When scheelite-type PbMoO$_{4}$ is calculated with r²SCAN+U, the magnetic moment per formula unit is 0.00 μB.

When corundum-type Ti$_{2}$O$_{3}$ is calculated with HSE06 (remark: in its own antiferromagnetic order), the magnetic moment per formula unit is 0.00 μB.

We ran rSCAN on Ir1 Mn1 (P4/mmm) (remark: not the ground state) and found that its magnetic moment per formula unit is 3.03 μB.

We ran r²SCAN+U on Ba2 O6 V1 W1 (P1) (remark: the magnetic order is undecided) and found that its magnetic moment per formula unit is 0.00 μB.

We ran r²SCAN+rVV10 on Cl2 Mn1 (P$\bar{3}$m1) and found that its magnetic moment per formula unit is 0.00 μB.

When Al2 Fe3 Ge1 (P$\bar{3}$m1) is calculated with r2SCAN, the magnetic moment per formula unit is 0.00 μB.

We ran PBEsol on Ca1 Ga2 O4 (Pnma) and found that its magnetic moment per formula unit is 0.00 μB.

We ran r2SCAN on LaFe2Ge2 (I4/mmm) and found that its magnetic moment per formula unit is 5.43 μB.

We ran r²SCANh on F1 Ir1 La8 Nb8 O47 Ti7 (P1) and found that its magnetic moment per formula unit is 0.00 μB.

We ran r²SCAN+rVV10 on O5 P1 Sb1 (C2/c) and found that its magnetic moment per formula unit is 0.00 μB.

We ran r2SCAN on Ce1 N2 Te1 Th1 (I4mm) and found that its magnetic moment per formula unit is 0.00 μB.

We ran r2SCAN on Zr5RuSb2 (I4/mcm) and found that its magnetic moment per formula unit is 0.00 μB.